Computed values

Formula  Space group  Functional  Volume of the conventional unit cell [Å³]  Number of formula units Z  Volume per atom [Å³]
GaAlAs2  P3m1  AM05  91.56  1  22.89